## MgHgCd2S4 [I-42m]
r2SCAN and r2SCAN+rVV10 results
highest infrared-active longitudinal optical mode frequency: 375 1/cm

## BiSiSe3 [R-3]
r2SCAN and r2SCAN+rVV10 results
highest infrared-active longitudinal optical mode frequency: 423 1/cm

## Li2ZnCl4 [Pnma]
r²SCAN results
highest infrared-active longitudinal optical mode frequency: 370 1/cm

## Mn3Na2Cl8 [R-3m, no. 166]
r2SCAN+U and HSE06 results
highest infrared-active longitudinal optical mode frequency: 285 1/cm

## TiAg3F7 [R3m, no. 160]
r²SCAN results
highest infrared-active longitudinal optical mode frequency: 580 1/cm

## ZrCa2O4 [Pbam, no. 55]
r²SCAN results
highest infrared-active longitudinal optical mode frequency: 658 1/cm

## Ba6Te2Se3S [C2/m, no. 12]
r2SCAN and r2SCAN+rVV10 results
highest infrared-active longitudinal optical mode frequency: 193 1/cm

## double perovskite NbInBa2O6
r²SCAN results
highest infrared-active longitudinal optical mode frequency: 712 1/cm

## BiSrO3 [P21/c, no. 14]
r²SCAN results
highest infrared-active longitudinal optical mode frequency: 540 1/cm

## InCdAgS3 [Cm, no. 8]
r2SCAN and r2SCAN+rVV10 results
highest infrared-active longitudinal optical mode frequency: 356 1/cm

## Y4O4Se3 [Amm2]
r²SCAN results
highest infrared-active longitudinal optical mode frequency: 553 1/cm

## MgCa2P2 [Cmc21, no. 36]
r²SCAN results
highest infrared-active longitudinal optical mode frequency: 407 1/cm

## ScSe2 [C2/m, no. 12]
r²SCAN results
highest infrared-active longitudinal optical mode frequency: 302 1/cm

## HfTi3O8 [P-1]
r²SCAN results
highest infrared-active longitudinal optical mode frequency: 842 1/cm

## SrSb2O6 [P63/mcm, no. 193]
r²SCAN results
highest infrared-active longitudinal optical mode frequency: 695 1/cm

## NiC4O4·4H2O [C2/c]
r2SCAN+U+rVV10 and HSE06 results
highest infrared-active longitudinal optical mode frequency: 3687 1/cm

## BaCu2Te2 [Pnma]
r2SCAN and r2SCAN+rVV10 results
highest infrared-active longitudinal optical mode frequency: 173 1/cm

## Sr3Li4Ge2N6 [C2/m, no. 12]
r²SCAN results
highest infrared-active longitudinal optical mode frequency: 787 1/cm

## HfS2 [P63/mmc, no. 194]
r2SCAN and r2SCAN+rVV10 results
remark: has imaginary modes
highest infrared-active longitudinal optical mode frequency: 329 1/cm

## VTiCrSe4 [Cm, no. 8]
r2SCAN and PBEsol+U results
highest infrared-active longitudinal optical mode frequency: 310 1/cm

## BAsO3 [P21/c, no. 14]
r2SCAN and r2SCAN+rVV10 results
highest infrared-active longitudinal optical mode frequency: 1414 1/cm

## Fe2CuAgO4 [P-6m2, no. 187]
r2SCAN+U and HSE06 results
highest infrared-active longitudinal optical mode frequency: 714 1/cm

## Ga5Bi3O12 [Ia-3d, no. 230]
r²SCAN results
highest infrared-active longitudinal optical mode frequency: 671 1/cm

## Cs2S2O8 [P21/c, no. 14]
r²SCAN results
highest infrared-active longitudinal optical mode frequency: 1324 1/cm